DFT results

monoclinic Cs2LaPu3O12 (C2/m) was studied in DFT-HSE06, where its theoretical energy band gap equals 2.48 eV.
monoclinic YAl3O6 (C2/c) was studied in DD-RSH-CAM with spin-orbit coupling, where its theoretical DD-RSH-CAM minimum direct gap minus fundamental gap equals 0.28 eV.
orthorhombic BaNiGe (Pnma) was studied in DFT-PBEsol, where its resistivity of a square wire of width 8 nm at 300 K equals 100.0 uOhm cm.
LaGeBO5 stillwellite (P31) was studied in DFT-r2SCAN, where its E_above_hull equals 0.0 meV per atom, its crystal binding energy relative to isolated atoms equals 6.30 eV/atom and its volumetric mass density equals 5.15 g/cc.
cubic TiAuZn2 (F-43m) was studied in DFT-r2SCAN, where its C11 equals 141 GPa, its C12 equals 133 GPa and its C44 equals 68.9 GPa.
monoclinic Na4ZnPd3O8 (C2/m) was studied in DFT-HSE06, where its theoretical energy gap including spin-orbit interaction equals 1.61 eV.
Within DFT-PBEsol, AuAlS2 (P2/c) (+0.75% uniaxial strain along [001]) is found to have a strain energy per atom of 0.362 meV per atom and an axial stress under uniaxial loading (tensile positive) of 0.834 GPa.
orthorhombic V3Cr5 (Cmmm) was studied in DFT-r2SCAN, where its saturation magnetic polarisation Js equals 0.22 T and its electron spin polarisation at εF equals -71 %.
InGaP2S8 (P222) was studied in r²SCAN+rVV10 and r²SCAN, where its position of the strongest Raman peak equals 147 cm^-1, its percentage contribution of the strongest mode to the total integrated Raman intensity equals 24, its absolute Raman efficiency of the dominant peak equals 510 ×10⁻⁹ per cm per sr, its sum of the scattering efficiencies of all Raman lines equals 2100 ×10⁻⁹ per cm per sr and its average electronic contribution to the dielectric constant equals 4.05.
Within DFT-HSE06, trigonal Ag2FeGaO4 (P-3m1) is found to have a maximum absolute site-projected moment within Fe spheres of 4.04 μ_B and a maximum absolute site-projected moment within O spheres of 0.28 μ_B.
Within DFT-r2SCAN, cubic SnS2 (Fd-3m) (evaluated at temperature T = 600 K) is found to have a cutoff frequency for 50% of the phonon heat transport in 100 nm grains of 49 cm^-1 and a cutoff frequency for 90% of the phonon heat transport in 100 nm grains of 155 cm^-1.
Within DFT-r2SCAN, monoclinic Be2Si2As3P (C2) is found to have a theoretical energy band gap of 1.26 eV.
BaGe4O9 (P321) was studied in DFT-r2SCAN, where its maximum longitudinal piezoelectric coefficient e33* equals 0.11 C/m2, its maximum longitudinal piezoelectric coefficient d33* equals 1.3 pC/N, its highest shear-mode piezoelectric charge coefficient equals 2.6 pC/N, its absolute value of the hydrostatic piezoelectric charge coefficient equals 0.0 pC/N, its effective g33 along the optimum direction equals 14.7 mV m/N and its maximum thickness-mode electromechanical coupling coefficient k_t² equals 0.1 %.
Within r²SCAN+rVV10, monoclinic C12H18N4 (P21/c) is found to have an E_above_hull of 236 meV per atom, a crystal binding energy relative to isolated atoms of 4.51 eV/atom and a volumetric mass density of 1.27 g/cc.
Within perturbation theory (r²SCAN), monoclinic Mg2ZnTe3 (Cc) is found to have an ion-clamped dielectric constant passed to AMSET of 5.8.
rhombohedral V2Mo2O11 (R-3m) was studied in r²SCAN+rVV10, where its formation enthalpy equals -2.17 eV/atom.